Calculated properties

## KNaGeO3 (space group Pna21), electrons
r²SCAN with spin–orbit coupling results
Seebeck coefficient (1e+18 cm⁻³ doping, 600 K): -478 uV/K
Seebeck coefficient (1e+19 cm⁻³ doping, 600 K): -284 uV/K
Seebeck coefficient (1e+20 cm⁻³ doping, 600 K): -114 uV/K

## NaOH·H2O (space group Pbca), holes
HSE06 with spin–orbit coupling results
remark: The holes are so heavy that they may hop rather than move in bands, which the calculation assumes
Seebeck coefficient (1e+18 cm⁻³ doping, 600 K): 902 uV/K
Seebeck coefficient (1e+19 cm⁻³ doping, 600 K): 704 uV/K
Seebeck coefficient (1e+20 cm⁻³ doping, 600 K): 506 uV/K
Seebeck coefficient (1e+21 cm⁻³ doping, 600 K): 309 uV/K

## Ta9VO25 (space group I-4), electrons
r²SCAN with spin–orbit coupling results
Seebeck coefficient (1e+18 cm⁻³ doping, 600 K): -655 uV/K
Seebeck coefficient (1e+19 cm⁻³ doping, 600 K): -457 uV/K
Seebeck coefficient (1e+20 cm⁻³ doping, 600 K): -256 uV/K
Seebeck coefficient (1e+21 cm⁻³ doping, 600 K): -58 uV/K

## Ga3PTe3 (space group Cm), electrons
HSE06 with spin–orbit coupling results
Seebeck coefficient (1e+18 cm⁻³ doping, 600 K): -368 uV/K
Seebeck coefficient (1e+19 cm⁻³ doping, 600 K): -275 uV/K
Seebeck coefficient (1e+20 cm⁻³ doping, 600 K): -144 uV/K